Crystal & Symmetry & Functional & Result \\
\hline
Ga$_2$InN$_3$ & P$\bar{3}$m1, #164 & LDA & unit cell volume 61.93 Å³; number of atoms in the cell 6 \\
Be$_3$ZnS$_2$Se$_2$ & P3m1, #156 & PBEsol & unit-cell volume 134.5 Å³; number of atoms in the cell 8 \\
CaAl2S4 & P-3m1 & r²SCAN+rVV10 & cell volume V 154.9 Å³; number of atoms in the cell 7 \\
NbSi3CGe3 & R3m & PBEsol & unit-cell volume (hexagonal axes, 24 atoms) 447.3 Å³ \\
TaMoPt$_2$Se$_8$ & P$\bar{6}$m2, #187 & rev-vdW-DF2 & unit-cell volume (Z = 1) 254.9 Å³ \\
In$_3$AlO$_6$ & R3, #146 & PBE & unit cell volume (hexagonal axes) 359.1 Å³; number of atoms in the cell 30 \\
SrLaAgIn & F-43m & r²SCAN & unit-cell volume (Z = 4) 486.9 Å³ \\
Cd$_5$HgS$_3$Se$_3$ & P3m1, #156 & MACE-MPA-0 (machine-learned potential) & unit-cell volume (12 atoms) 340.3 Å³; volume per atom 28.36 Å³ \\
ArZrCl$_3$ & P6$_3$/mmc, #194 & r²SCAN+rVV10 & unit cell volume (Z = 2) 279.0 Å³ \\
CaGeTe$_2$ & R$\bar{3}$m, #166 & r²SCAN+rVV10 & volume of the conventional unit cell (hexagonal axes, 12 atoms) 353.4 Å³ \\
C$_{15}$H$_{18}$NOP & P2$_1$, #4 & r²SCAN+rVV10 & cell volume V 666.7 Å³; number of formula units Z 2; volume per atom 9.260 Å³ \\
AlIn3N2PAs & Cm & PET-OMat-S (machine-learned potential) & unit-cell volume 321.9 Å³; number of atoms in the cell 16 \\